Calculated properties

1. NbF4 (niobium(IV) fluoride) (I4/mmm): r2SCAN+rVV10 and HSE06 frequency of the strongest IR mode 489 1/cm, integrated molar absorption coefficient of the strongest IR band 1306 km/mol, total infrared intensity 2324 km/mol, highest longitudinal-optic (LO) polar mode frequency 767 1/cm
2. Lu2O4Zn (Fd-3m): r2SCAN average QTAIM atomic volume of Lu 11.5 Å^3, average QTAIM atomic volume of Zn 12.1 Å^3, average QTAIM atomic volume of O 14.7 Å^3
3. Ni7Zn (Fm-3m): TM (remark: doubtful) magnetization M 0.4 μB per atom
4. Al4AuCoNi2 (R-3m): r2SCAN absolute local spin moment on Co including SOC 0.97 Bohr magnetons, absolute local spin moment on Ni including SOC 0.23 Bohr magnetons
5. AgCu2Pd3 (P4/mmm): r2SCAN lightness (L*) 81, a* 0.00, CIE b* 6, CIELAB chroma C* 6
6. Mg2ZnP2 (P3m1), Co on Mg's site, site 1a at 0 0 0: HSE06 ε(0/-1) − E_v 1.16 eV, E_c − ε(0/-1) 0.49 eV
7. Ba7Ga4Ge9 (Fmm2): r2SCAN formation enthalpy -0.6 eV atom⁻¹
8. F6HgRbSc (P312): r2SCAN average volume per atom 19 Å³ per atom